First-principles data

## tetragonal Au4CaCd2 [I4/mmm, No. 139]
the bands' velocities (r2SCAN, with PBEsol's spin-orbit correction) results
r2SCAN plasma frequency: 5.26 eV

## orthorhombic Na2NiO4Ti [Pbcm, No. 57]
r2SCAN+U results
E_f: -2.30 eV per atom

## orthorhombic BiCu [Pmma, No. 51], isolated sheet, thickness of 2 layers
rVV10 results
remark: doubtful
DOS near EF (about ±0.2 eV): 0.292 states/eV per atom

## orthorhombic CdK2Te2 [Ibam, No. 72]
DFT (r2SCAN) results
ion-clamped dielectric constant (r²SCAN): 4.54

## Co4SbAs3 [Pm]
DFT (r2SCAN) results
number of electrons in occupied 4s states per As atom: 1.7
occupied As 4s band center relative to the Fermi level: -11.83 eV
number of electrons in occupied 4p states per As atom: 3.6
occupied As 4p band center relative to the Fermi level: -4.36 eV

## monoclinic CaO8P2Ti [C2/m, No. 12], +3.6% biaxial strain in (100), no Poisson relaxation
hybrid DFT (HSE06) results
calculated smallest direct gap: 3.966 eV
median energy of optical excitations: 10.94 eV

## rhombohedral AsI6Li2Tl [R-3, No. 148], ε_[0001] = +1%, uniaxial
optB88-vdW results
cell volume per atom: 37.9 A^3/atom

## KCeSiS4 [P21], at 600 K
r2SCAN+rVV10 results
frequency ω at which the normalized cumulative κL reaches 50%: 32 cm-1
frequency ω at which the normalized cumulative κL reaches 90%: 182 cm-1

## orthorhombic PtSiY2 [Amm2, No. 38]
DFT (r2SCAN) results
elastic stiffness C44: 37.9 GPa
elastic stiffness C55: 58.0 GPa
elastic stiffness C66: 61.2 GPa

## tetragonal HgSe2Zn [P-4m2, No. 115], electron carriers
r2SCAN with spin–orbit coupling results
remark: The undoped crystal's own electrons and holes change the coefficient by 10 μV/K or more up to 10¹⁸ per cm³ at 600 K and up to 10¹⁸ at 900 K, and the second set's often at heavier doping and lower temperature too. Those values hang on the gap, and on giving electrons and holes the same relaxation time. r2SCAN usually makes a gap too narrow. HSE06 gives these bands a gap of 0.79 eV
highest power factor normalised by the relaxation time at 300 K: 0.81 ×10¹⁰ W/(m K² s)
highest power factor normalised by the relaxation time at 600 K: 2.3 ×10¹⁰ W/(m K² s)
highest power factor normalised by the relaxation time at 900 K: 4.4 ×10¹⁰ W/(m K² s)

## triclinic GaInS2Se2Zn [P1, No. 1]
DFT (r2SCAN) results
formation energy relative to the convex hull: 18 meV atom⁻¹
cohesion energy: 3.33 eV per atom
density ρ: 4.58 g/cm³

## monoclinic Ca3Na2O10Si3 [C2/c, No. 15], at 300 kelvin
DFT (r2SCAN) results
frequency ω at which the normalized cumulative κL reaches 50%: 67 cm-1
frequency ω at which the normalized cumulative κL reaches 90%: 178 cm-1

## orthorhombic CuSn6Y2 [Cmmm, No. 65]
Ziman's formula (on r2SCAN's electron-phonon coupling, with PBEsol's spin-orbit correction) results
phonon-limited TCR at 300 K (r2SCAN, including any SOC correction): 0.348 % per K

## hexagonal Cr3SiTa2 [P6_3/mmc, No. 194]
DFT (r2SCAN) results
density of states at the Fermi energy: 0.31 per eV per atom

## monoclinic Ag2Br4F2Ru [C2/m, No. 12]
r2SCAN+rVV10 results
E_f: -0.79 eV per atom

## SrPtGaAl2 [I4mm]
DFT (r2SCAN) results
worst-axis ρ0λ: 15.6 ×10⁻¹⁶ Ω m²

## VMo3Au2 [P1]
hybrid DFT (HSE06) results
E_f: 0.15 eV per atom

## tetragonal GaLa5Mg4 [P4/mmm, No. 123]
DFT (r2SCAN) results
remark: metallic, and in good metals electrons carry most of the heat
Pugh's ratio B/G: 1.82
longitudinal sound velocity vL: 3.69 km s⁻¹
shear sound velocity: 2.08 km s⁻¹
mean acoustic wave velocity: 2.31 km s⁻¹
Debye temperature TD: 220 K
minimum phonon thermal conductivity: 0.45 W/mK

## BaSi2B2O8 [Pnma], at 600 K
DFT (r2SCAN) results
phonon thermal conductivity: 2.8 W/mK
lattice thermal conductivity κ_pure of isotopically pure material: 2.8 W/mK
κL at 100 nm grain size: 2.4 W/mK
lattice heat diffusivity: 0.94 mm²/s
constant-volume volumetric heat capacity ρc_v: 2.95 MJ/(m³ K)
mode-heat-capacity-weighted average anharmonic linewidth as a percentage of frequency: 2.6

## monoclinic Cl8K2Mg3 [C2/m, No. 12], at 300 kelvin
r2SCAN+rVV10 results
3rd-order/2nd-order force ratio in percent for thermal displacements with classical statistics: 24
percentage contribution of four-phonon processes to the scattering of heat-carrying phonons: 8
Wigner coherence term as a percentage of total κL: 19

## Hf4Ta4SiGe3 [Amm2]
DFT (r2SCAN) results
E_f: -0.65 eV per atom

## tetragonal Co2Ga3Pd [P4/mmm, No. 123]
DFT (r2SCAN) results
real permittivity ε′ at 633 nm: 2.0
Im(ε) at 633 nm: 12

## trigonal Ni2SiTe4 [P-3m1, No. 164]
r2SCAN+rVV10 results
cell volume per atom: 21.9 A^3/atom

## hexagonal Ga3RuSc3Sn2 [P-62m, No. 189]
DFT (r2SCAN) results
real permittivity ε′ at 633 nm: 11
Im(ε) at 633 nm: 19

## Cu on Ga2AsP(110)
r2SCAN with HSE06 band edges results
remark: this method failed a lab check: a barrier's change between two contacts on one III–V crystal; this method failed a lab check: a barrier's change between two nitrides or other such compounds on Si or Ge
Ec − EF at the interface: 1.00 eV
EF − Ev at the interface: 0.807 eV

## Al0.75Ga0.25As0.1875P0.625Sb0.1875/SiGe (Ge content 87.5%) heterojunction, coherently strained to (110)-oriented GaAs
HSE06 with spin–orbit coupling results
valence band offset ΔEv (positive if lower in Si0.125Ge0.875): -0.934 eV
calculated Eg(Al0.75Ga0.25As0.1875P0.625Sb0.1875): 1.690 eV
calculated Eg(Si0.125Ge0.875): 0.764 eV

## tetragonal Ir2Mg9Sr [I4_1/amd, No. 141], Mössbauer hyperfine parameters of 193Ir
DFT (r2SCAN) results
isomer shift (IS) at the Ir site relative to Ir metal: 0.69 mm/s

## Hg3ZnSe2Te2 [R3m]
DFT (LDA) results
frequency of the lowest Γ-point optical mode (negative values denote imaginary frequencies): 19.91 cm-1

## monoclinic Au2CuTe4 [C2/m, No. 12], (001) surface, thickness t = 12.1 Å
DFT (r2SCAN) results
remark: doubtful: it includes the strain energy of another functional's geometry
specific surface energy: 0.13 J/m²

## Al2O3, C migration by the vacancy mechanism, θ-phase, on O's site, paired with a vacancy of O, charge -2
DFT (r2SCAN) results
remark: At the highest saddle the closed shell isn't the lowest electronic state; this method missed its lab check
migration barrier along [0 1 0]: 4.02 eV

## triclinic CuO14P4Ru2 [P-1, No. 2]
DFT (r2SCAN) results
Pugh's ratio B/G: 1.80
longitudinal sound velocity vL: 5.77 km s⁻¹
shear sound velocity: 3.26 km s⁻¹
mean acoustic wave velocity: 3.63 km s⁻¹
Debye temperature TD: 471 K
minimum phonon thermal conductivity: 1.3 W/mK

## orthorhombic GaIrZr [Pnma, No. 62]
DFT (r2SCAN) results
ωp: 4.04 eV
root mean square (RMS) electron velocity on the Fermi surface: 4.68 ×10⁵ m/s
bulk resistivity × electron mean free path: 14.9 ×10⁻¹⁶ Ω m²
smallest intraband plasma frequency: 3.21 eV
largest principal value of ωp: 4.49 eV
resistivity scaling figure of merit ρλ for the best axis: 11.9 ×10⁻¹⁶ Ω m²